First-principles data

## ScHfGa3 in Cmcm
r²SCAN results
nearest neighbours (Ga–Ga): 2.43 Å
nearest neighbours (Hf–Ga): 2.81 Å
nearest neighbours (Sc–Ga): 2.93 Å

## Sc2Mn2Ge2C in I4/mmm
r²SCAN results
states at the Fermi level: 0.44 per eV per atom

## Cu4TiSiSe2Te4 in Cm
MACE-MPA-0 (machine-learned potential) results
elastic Debye temperature: 168.2 K

## Zn8AuP15 in P1
r²SCAN results
computed gap between filled and empty levels: 0.096 eV